First-principles data

Task: estimate the vdW-DF-cx result for arsenic trisulfide (As2S3) (Cc, No. 9).
Answer: cell volume V 451.2 Å³ and number of atoms in the cell 20

Task: estimate the r²SCAN+rVV10 result for NaNd(CO3)2 (Pmc21).
Answer: cell volume V (20 atoms) 226.4 Å³ and volume per atom 11.32 Å³

Task: estimate the PBEsol result for MgZn2N2 (P-3m1, No. 164).
Answer: cell volume V (Z = 1) 54.04 Å³ and volume per atom 10.81 Å³

Q: What does r2SCAN give for HfTi5C3N3 (P4mm)?
A: The cell volume V (Z = 1) is 122.9 Å³.

Q: What does PBEsol give for Pb4GeSn3 (Cm)?
A: The cell volume V is 581.5 Å³, the number of atoms in the cell is 16 and the volume per atom is 36.34 Å³.

Q: What does PET-OMat-S (machine-learned potential) give for SnO2 (P42/nmc)?
A: The cell volume V (Z = 2) is 71.55 Å³ and the volume per atom is 11.92 Å³.

Task: estimate the r²SCAN+rVV10 result for V3MnSe8 (R-3m) (remark: not the ground state).
Answer: cell volume V (hexagonal axes, 36 atoms) 766.6 Å³

Task: estimate the r²SCAN+U result for Co2Mn3O8 (Pmn21, No. 31).
Answer: cell volume V 263.4 Å³ and number of atoms in the cell 26

Task: estimate the GFN1-xTB (tight binding) result for copper(II) chloride (CuCl2) (P4/mmm, No. 123).
Answer: cell volume V (Z = 1) 70.40 Å³

Task: estimate the PBEsol result for Pb7SSe5Te (R3m, No. 160).
Answer: cell volume V (hexagonal axes) 1204 Å³ and number of formula units Z 3

Task: estimate the SevenNet-0 (machine-learned potential) result for CaLa2Cd3 (P4/mmm, No. 123).
Answer: cell volume V (6 atoms) 180.3 Å³

Q: What does rigid-ion Morse (force field) give for BaSr2Sn3O9 (P-3m1, No. 164)?
A: The cell volume V (15 atoms) is 204.9 Å³.

Q: What does r²SCAN+rVV10 give for neptunyl fluoride (NpO2F2) (R-3m, No. 166)?
A: The cell volume V (hexagonal axes, 15 atoms) is 226.8 Å³.

Q: What does r²SCAN+rVV10 give for Ru2WVO8 (Cmmm, No. 65)?
A: The cell volume V is 248.8 Å³ and the number of formula units Z is 2.

Q: What does PBE give for D022 HfGa3 (I4/mmm, No. 139)?
A: The cell volume V (Z = 2) is 138.4 Å³.

Q: What does LDA give for Ba2ZrTiO6 (Fm-3m, No. 225)?
A: The cell volume V is 532.2 Å³ and the number of atoms in the cell is 40.